When scheelite-type YVO4 is calculated with r2SCAN, the cell volume V is 283.2 Å³ and the number of formula units Z is 4.

When monoclinic Sb3Te2S2 in C2/m is calculated with r2SCAN+rVV10, the cell volume V is 411.9 Å³ and the number of formula units Z is 2.

We ran SevenNet-0 (machine-learned potential) on CaF2-type CoSi2 and found that its cell volume V (12 atoms) is 154.2 Å³.

When Ni2GaAl in P4/mmm is calculated with PBEsol, the cell volume V is 47.12 Å³, the number of formula units Z is 1 and the volume per atom is 11.78 Å³.

We ran PBE on tetragonal EuGe in P4/mmm and found that its cell volume V (Z = 1) is 49.82 Å³.

When orthorhombic Sc3Rh in Pnma is calculated with r2SCAN, the cell volume V (Z = 4) is 341.2 Å³ and the volume per atom is 21.32 Å³.

We ran PET-MAD-S 1.6 (machine-learned potential) on monoclinic RuNiGe2 in P2_1 and found that its cell volume V (8 atoms) is 107.1 Å³ and its volume per atom is 13.39 Å³.

We ran r2SCAN+D3(BJ)-ATM+SOC on hexagonal ordered W0.75Mo0.25S2 in P-6m2 and found that its cell volume V is 218.1 Å³, its number of atoms in the cell is 12 and its volume per atom is 18.18 Å³.

We ran vdW-DF3-opt2 on rhombohedral Cs2AgCd in R3m and found that its cell volume V (hexagonal axes, 12 atoms) is 613.8 Å³ and its volume per atom is 51.15 Å³.

We ran SevenNet-l3i5 (machine-learned potential) on rutile IrO2 and found that its cell volume V (6 atoms) is 65.89 Å³.

We ran PET-OMat-S (machine-learned potential) on CrWCo10 in Cm and found that its cell volume V is 267.6 Å³ and its number of formula units Z is 2.

When orthorhombic VO(PO4) in Ama2 is calculated with r2SCAN, the cell volume V (28 atoms) is 437.4 Å³.